Compound, Symmetry, Case, Method, Remark, Result, lab value
rhombohedral SbI3, R-3, on the r2SCAN+rVV10 structure, PBE0, -, calculated band gap 3.25 eV, band gap 2.3 eV
SnIrRhLaP, P4/nmm, -, r²SCAN, -, ⟨q_Bader⟩(La) 1.58 e; ⟨q_Bader⟩(Rh) -0.94 e; ⟨q_Bader⟩(Ir) -0.46 e; ⟨q_Bader⟩(Sn) 0.08 e; ⟨q_Bader⟩(P) -0.26 e, -
CdAu2SiTe4, I-42m, -, r²SCAN, -, lowest zone-centre optic mode frequency (negative when imaginary) 11.77 cm⁻¹, -
B-Ta2O5, C2/c, electrons, r²SCAN + spin-orbit coupling, -, largest ratio of power factor to scattering time at room temperature 19 ×10¹⁰ W/(m K² s); largest ratio of power factor to scattering time at 600 K 31 ×10¹⁰ W/(m K² s); largest ratio of power factor to scattering time at 900 K 36 ×10¹⁰ W/(m K² s), -
R-Nb2O5, -, "V_O, Wyckoff position 4i (0.15, 0, 0.51)", HSE06, further charges may be stable, zero-phonon line for hole capture in charge state +1 3.42 eV; Franck–Condon relaxation energy on hole trapping by the +1 charge state 0.52 eV; mean energy of the phonons coupled to hole capture by a centre of charge +1 97 meV; lower limit of the Huang-Rhys parameter for hole capture at q = +1 5.3; classical barrier for nonradiative hole capture in charge state +1 4.07 eV; emission peak energy for radiative hole capture in charge state +1 2.90 eV, -
HgGa2Se2, R-3m, -, PET-OMat-S (machine-learned potential), doubtful: it relaxed to a cell whose proportions differ from the given one's by over 8%, compression modulus 11 GPa, -
Pb6CdTeO10, C2221, "(001) surface, ending in Pb over half a plane of O and O, from the bulk band edges", r²SCAN, -, E_vac − E_VBM 5.47 eV, -
"hexagonal BeO (10-10) grown on α-Mg3Sb2 (0001), fit 2", -, -, r²SCAN+rVV10, -, work of separation 1.02 J/m²; minimum interfacial distance 2.07 Å; interfacial dipole shift 0.0327 eV, -